When Mn2SiO4 in Fd-3m (temperature: 300, mass of: Mn, mass: 27.0) is calculated with Boltzmann equation in r2SCAN+U, with Mn's mass set to 27, the mean fractional linewidth ⟨Γ/ω⟩ at T = 300 K from the phonon BTE (r2SCAN+U, one element assigned a different mass) is 1.88 %, the interband tunnelling share of the lattice thermal conductivity at 300 K (Boltzmann equation, r²SCAN+U, modified mass for one element) is 7.29 %, the τ_4ph⁻¹/τ_tot⁻¹ of heat-carrying modes (300 K, BTE, r²SCAN+U, modified mass for one element) is 7.1 % and the Λ_50 at 300 K (phonon BTE, r2SCAN+U, mass of one element changed) is 22.6 nm.